First-principles data

With HSE06 hybrid DFT, we obtain for Cu1 Na7 O24 Sb4 Ta4 (space group P-4) a calculated band gap E_g of 1.9 eV.
With HSE06 hybrid DFT, we obtain for Ce1 Cl6 Cu1 Li1 (space group P-1) a calculated band gap E_g of 1.4 eV.
Calculations on Pd2VTe6 (space group C2/m) with HSE06 hybrid DFT yield a calculated band gap E_g of 0.0 eV.
With r2SCAN meta-GGA, we obtain for As1 Cr1 Na1 O1 (space group Pmma) a calculated band gap E_g of 0.0 eV.
Calculations on AlSnO2(BO3) (space group Cmc21) with HSE06 hybrid DFT yield a calculated band gap E_g of 4.3 eV.
Calculations on 10H-ZnS with an optimally tuned hybrid with spin-orbit coupling yield a calculated band gap E_g of 4.1 eV. In experiments on ZnS (phase not stated), the band gap is 3.6 eV (bulk).
With HSE06 hybrid DFT, we obtain for the (100) surface of Ni7GaP2 (space group I4/mmm) (5.4 Å film) a calculated band gap E_g of 0.0 eV.
Calculations on Cr1 Ga2 In1 Se6 (space group C2/c) with HSE06 hybrid DFT yield a calculated band gap E_g of 1.2 eV.
Calculations on NaAlSiS4 (space group I-4) with DD-RSH-CAM yield a calculated band gap E_g of 6.0 eV.
With r2SCAN meta-GGA, we obtain for HfVMn4 (space group R3m) a calculated band gap E_g of 0.0 eV.
With MS-B86bl, we obtain for Ag1 Cu2 Rh1 (space group Pmm2) a calculated band gap E_g of 0.0 eV.
Calculations on Ca4 Fe1 Mg3 O24 Si8 (space group P1) with HSE06 hybrid DFT yield a calculated band gap E_g of 3.9 eV.